bronze-phase TiO₂, H interstitial defect by r2SCAN with HSE06 band edges (remark: further charges may be stable) => number of unpaired electrons in the +1 charge state 0.00, number of unpaired electrons in the 0 charge state 1
Y₃CuGeSe₇ in P6₃, No. 173, F at the Se position, site 6c at 0.11 0.26 0.45 by r2SCAN with HSE06 band edges => number of unpaired electrons in the +1 charge state 0.00, number of unpaired electrons in the 0 charge state 1
La2ScAlO6 in P21/c, Mg on Sc's site by r2SCAN with HSE06 band edges => number of unpaired electrons in the +1 charge state 0.00, number of unpaired electrons in the 0 charge state 1, number of unpaired electrons in the -1 charge state 0.00
WMoS4 in Amm2, interstitial Mo by r2SCAN+rVV10 with HSE06 band edges => number of unpaired electrons in the +1 charge state 1, number of unpaired electrons in the 0 charge state 0.00, number of unpaired electrons in the -1 charge state 1
antiperovskite Sr₃GeO in Pnma, No. 62, B at the Ge position by r2SCAN+rVV10 with HSE06 band edges => number of unpaired electrons in the 0 charge state 1, number of unpaired electrons in the -1 charge state 0.00
Mg₂GeSiN₄ in Pmn2₁, No. 31, P at the Si position by r2SCAN with HSE06 band edges => number of unpaired electrons in the +1 charge state 0.00, number of unpaired electrons in the 0 charge state 1, number of unpaired electrons in the -1 charge state 0.00
2H-MoSeS, N at the S position by r2SCAN+rVV10 with HSE06 band edges => number of unpaired electrons in the 0 charge state 1, number of unpaired electrons in the -1 charge state 0.00
CdZnS2 in Pmc21, Li on Cd's site by r2SCAN with HSE06 band edges => number of unpaired electrons in the +1 charge state 0.00, number of unpaired electrons in the 0 charge state 1, number of unpaired electrons in the -1 charge state 0.00
Ba₂P₂Se₆ in P2₁/c, No. 14, Sb at the Se position, site 4e at 0.33 0.52 0.26 by r2SCAN+rVV10 with HSE06 band edges => number of unpaired electrons in the +3 charge state 0.00, number of unpaired electrons in the +2 charge state 1, number of unpaired electrons in the 0 charge state 1, number of unpaired electrons in the -1 charge state 0.00
alpha-LiAlSi₂O₆, Al-on-Li antisite by r2SCAN with HSE06 band edges => number of unpaired electrons in the +2 charge state 0.00, number of unpaired electrons in the +1 charge state 1, number of unpaired electrons in the 0 charge state 0.00, number of unpaired electrons in the -2 charge state 0.00, number of unpaired electrons in the -4 charge state 0.00
Na₂PtH₆ in Fm3̄m, No. 225, Cd at the Na position by r2SCAN with HSE06 band edges (remark: further charges may be stable) => number of unpaired electrons in the +1 charge state 0.00, number of unpaired electrons in the 0 charge state 1
α-Al2O3 in R-3c, C on Al's site by r2SCAN with HSE06 band edges => number of unpaired electrons in the +1 charge state 0.00, number of unpaired electrons in the 0 charge state 1, number of unpaired electrons in the -1 charge state 0.00, number of unpaired electrons in the -2 charge state 1, number of unpaired electrons in the -3 charge state 0.00
BeO in P4₂/mnm, No. 136, Be self-interstitial by r2SCAN with HSE06 band edges (remark: further charges may be stable) => number of unpaired electrons in the +2 charge state 0.00, number of unpaired electrons in the +1 charge state 1, number of unpaired electrons in the 0 charge state 0.00, number of unpaired electrons in the -2 charge state 0.00, number of unpaired electrons in the -3 charge state 1, number of unpaired electrons in the -4 charge state 0.00
As₂Se₃ in P1̄, No. 2, As monovacancy, site 2i at 0.06 0.13 0.16 by r2SCAN+rVV10 with HSE06 band edges (remark: further charges may be stable; From another starting structure this defect rearranged the whole cell, so a lower form exists, its energies are upper limits, and its levels may be wrong) => number of unpaired electrons in the +1 charge state 0.00, number of unpaired electrons in the 0 charge state 1, number of unpaired electrons in the -1 charge state 0.00, number of unpaired electrons in the -3 charge state 0.00
Ca₃SeS₂ in P3̄m1, No. 164, N at the S position by r2SCAN with HSE06 band edges => number of unpaired electrons in the +2 charge state 1, number of unpaired electrons in the +1 charge state 0.00, number of unpaired electrons in the 0 charge state 1, number of unpaired electrons in the -1 charge state 0.00
HgZn₃Se₄ in Pmn2₁, No. 31, Fe at the Zn position, site 2a at 0 0.83 0.49 by r2SCAN+rVV10 with HSE06 band edges (remark: further charges may be stable) => number of unpaired electrons in the +1 charge state 5, number of unpaired electrons in the 0 charge state 4